{"formula": "MnHf3N3", "sg": "P4/mmm", "xc": "DFT-r2SCAN", "maximum local magnetic moment [μ_B]": 2.13, "μ0M [T]": 0.26, "absolute spin polarisation at the Fermi level [%]": 24, "energy by which FM order is favored over the best competing order [meV per magnetic atom]": 60}